First-principles data

[r²SCAN] BaCaMg₄P₄ in P-3m1: magnetic moment = 0.00 μB/formula unit
[r2SCAN+rVV10] Cu₂PtTe₂I₂ in P-3m1: total magnetic moment = 0.00 μB per formula unit
[r²SCAN] Ni4Ru3 in I4/mmm (remark: the magnetic order is undecided): magnetic moment = 0.00 μB per formula unit
[r²SCAN] HfWRu in P3m1: magnetic moment per formula unit = 0.00 μB
[GGA-PBE] La3MnI3 in P21/m: net magnetic moment = 1.94 μB/formula unit
[MS2] VO in P-62m (remark: other calculations of this phase find no net moment): net magnetic moment = 1.09 μB/formula unit
[r²SCAN] NdMn₆Sn₆ in Immm (remark: 4f moments left out): net moment = 21.44 μB/formula unit
[LDA] AlFe in Pm-3m (remark: other calculations of this phase find no net moment): total magnetic moment = 0.64 μB per formula unit
[r²SCAN] KCa₃N₁₂ in P6/mmm: net magnetic moment = 0.00 μB/formula unit
[r²SCAN] SrAl2Se4 in Cccm: total spin moment = 0.00 μB per formula unit
[r2SCANh] ScNi2 in Fd-3m: total spin moment per formula unit = 0.10 μB
[PBE+D3(BJ)] TiVS₃Se in P3m1 (remark: another spin order may be lower): total magnetic moment per formula unit = 0.76 μB
[r²SCAN] Fe₄CoAl in P4/mmm: magnetic moment = 12.05 μB per formula unit
[GGA-PBE] La2CoCuSb4 in P-4m2 (remark: another spin order may be lower): total magnetic moment per formula unit = 1.21 Bohr magnetons
[r²SCAN] YAlC in P4/nmm: total magnetic moment = 0.00 μB/formula unit
[GGA-PBE] Mg₂Pd in Pnma: total magnetization = 0.00 μB per formula unit